First-principles data

Compound	Symmetry	Method	Result
Zn7Se6Te	R3m	SevenNet-l3i5 (machine-learned potential)	unit-cell volume (hexagonal axes, Z = 3) 1028 Å³; volume per atom 24.47 Å³
SiC	P-6m2	RPBE+D3	unit-cell volume (2 atoms) 18.18 Å³
Nb2RbPS10	Pc	HSEsol	unit-cell volume (Z = 2) 679.8 Å³; volume per atom 24.28 Å³
Ga4Cr2Sc	I4/mmm	DFT (r2SCAN)	unit-cell volume 221.5 Å³; number of formula units Z 2; volume per atom 15.82 Å³
Ru2LaP2	I4/mmm	DFT (r2SCAN)	unit-cell volume (10 atoms) 177.8 Å³
BaTiAs2O8	C2/m	r2SCANh	unit-cell volume 352.8 Å³; number of formula units Z 2; volume per atom 14.70 Å³
H3O2Fe2As3F20	C2/m	r2SCAN+U+rVV10	unit-cell volume (Z = 4) 1598 Å³
In3Al5Cu2Ag2	Fmm2	HISS	unit-cell volume 919.1 Å³; number of formula units Z 4
Sr2MgB2O6	C2/m	DFT (r2SCAN)	unit-cell volume (22 atoms) 248.8 Å³
Sn2HfGeO8	P-1	SevenNet-l3i5 (machine-learned potential)	unit-cell volume (12 atoms) 142.9 Å³
Al2In2AsSb3	P-4m2	PET-OMAD-S (machine-learned potential)	unit-cell volume 239.8 Å³; number of formula units Z 1
Na2ZrO3	C2/c	r2SCAN+rVV10	unit-cell volume (Z = 8) 588.5 Å³